DFT results

1. bismuth scandate (#161): SevenNet-0 (machine-learned potential) conventional cell volume (hexagonal axes) 421.9 Å³, number of formula units Z 6
2. AlB2-type vanadium diboride: r²SCANh volume of the unit cell (3 atoms) 23.01 Å³, volume per atom 7.670 Å³
3. Be3 Hg3 Se4 Te2 (#156): PET-MAD-S 1.6 (machine-learned potential) unit cell volume (12 atoms) 298.3 Å³, volume per atom 24.86 Å³
4. Ga2 In4 P1 Sb5 (#156): PET-OMat-S (machine-learned potential) unit cell volume 392.0 Å³, number of formula units Z 1, volume per atom 32.67 Å³
5. ordered Al$_{0.375}$Ga$_{0.625}$N (#25): rev-vdW-DF2 cell volume V (16 atoms) 174.0 Å³
6. Al1 As3 Y2 (#187): PET-MAD-S 1.6 (machine-learned potential) unit cell volume 138.6 Å³, number of atoms in the cell 6
7. Li2Zn3Al (R-3m): DFT-PBEsol cell volume (hexagonal axes, Z = 3) 280.8 Å³
8. Eu2 Mn9 Ru5 (#121): PBE+U conventional cell volume 516.8 Å³, number of formula units Z 2
9. Ba2 Ni1 O6 U1 (#225): MACE-MPA-0+D3(BJ) (machine-learned potential) unit cell volume 590.7 Å³, number of atoms in the cell 40
10. B9 Pt2 Ti4 (#156): DFT-r2SCAN volume of the conventional unit cell 283.8 Å³, number of atoms in the cell 30, volume per atom 9.460 Å³
11. LaNi2Si2 (Fmmm): PET-OMat-S (machine-learned potential) conventional cell volume (Z = 4) 326.8 Å³
12. quartz-type BPO4 (P3121): DFT-r2SCAN cell volume (Z = 3) 172.4 Å³